tetragonal TaRhCoZn in No. 119; r²SCAN (remark: without LO-TO splitting); maximum zone-center phonon frequency (no LO-TO splitting): 231 cm⁻¹
orthorhombic Sr₂LaGa₄ in No. 71; r²SCAN; bulk modulus: 42 GPa